- TiPt (R-3m): EAM (force field) energy per atom referenced to the CsCl-type structure 1.54 meV per atom